We ran HSE06 on BaIrO₆Si (space group P312) ([0001]–[112̄0] shear strain: +6.75%) and found that its total magnetic moment per atom is 0.33 μB per atom. When Fe₅Ir₇ (space group Cmmm) is calculated with r2SCAN, the total magnetic moment per atom is 0.18 μB per atom. When FeHIn₂O₅ (space group P3m1) is calculated with r²SCAN+rVV10, the total magnetic moment per atom is 0.00 μB per atom. We ran r2SCAN on TaMo7Ge16 (space group I4/mmm) and found that its total magnetic moment per atom is 0.00 μB per atom. We ran r²SCAN+rVV10 on Y5Bi3S (space group P63/mcm) and found that its total magnetic moment per atom is 0.00 μB per atom. When Co₅MnP (space group P4/mmm) is calculated with PBEsol, the total magnetic moment per atom is 0.29 μB per atom. We ran r²SCAN+rVV10 on PtS (space group R-3m) and found that its total magnetic moment per atom is 0.00 μB per atom. When Cu₂Ge₂Np (space group I4/mmm) is calculated with r2SCAN, the total magnetic moment per atom is 0.00 μB per atom. When AgHg₂InS₄ (space group Cm) is calculated with r²SCAN+rVV10, the total magnetic moment per atom is 0.00 μB per atom. We ran r2SCAN on F₇Li₄Zn (space group Cm) and found that its total magnetic moment per atom is 0.08 μB per atom. When AsIrS₃ (space group P2₁) is calculated with r²SCAN+rVV10, the total magnetic moment per atom is 0.00 μB per atom. When Li₃Mg₂O₆Pd (space group C2/m) is calculated with r2SCAN, the total magnetic moment per atom is 0.08 μB per atom.